Compound  Space group  Method  Result
Sc₂Ru₅ZnB₂  P4/mbm  r2SCAN  quadrupole coupling size (Zn) 1.89 MHz; highest NQR line (Zn) 0.568 MHz; field gradient Vzz (B) 0.26 ×10²¹ V/m²; field gradient's asymmetry (B) 0.24; quadrupole coupling size (B) 0.259 MHz; highest NQR line (B) 0.131 MHz
Mg$_{2}$Pd$_{6}$BP  P$\bar{1}$  r2SCAN  quadrupole coupling size (B) 0.322 MHz; highest NQR line (B) 0.163 MHz; field gradient Vzz (P) 3.27 ×10²¹ V/m²; field gradient's asymmetry (P) 0.33
Mg4NiSb  Immm  r2SCAN  quadrupole coupling size (Sb) 167 MHz; highest NQR line (Sb) 47.9 MHz
TiVCAs  P$\bar{3}$m1  r2SCAN  quadrupole coupling size (V) 0.318 MHz; highest NQR line (V) 0.068 MHz; field gradient Vzz (As) -9.98 ×10²¹ V/m²; field gradient's asymmetry (As) 0.00; quadrupole coupling size (As) 75.0 MHz; highest NQR line (As) 37.5 MHz
Dy$_{3}$NiAlS$_{7}$  P6$_{3}$  r2SCAN  quadrupole coupling size (Al) 0.669 MHz; highest NQR line (Al) 0.201 MHz
Sc2CrInC  P4/mmm  r2SCAN  quadrupole coupling size (Cr) 44.2 MHz; highest NQR line (Cr) 22.1 MHz; field gradient Vzz (In) -4.31 ×10²¹ V/m²; field gradient's asymmetry (In) 0.00; quadrupole coupling size (In) 80.4 MHz; highest NQR line (In) 13.4 MHz
Nb$_{2}$CrCo$_{3}$  R$\bar{3}$m  r2SCAN  quadrupole coupling size (Cr) 6.23 MHz; highest NQR line (Cr) 3.31 MHz; field gradient Vzz (Co) -3.52 ×10²¹ V/m²; field gradient's asymmetry (Co) 0.61; quadrupole coupling size (Co) 35.7 MHz; highest NQR line (Co) 7.35 MHz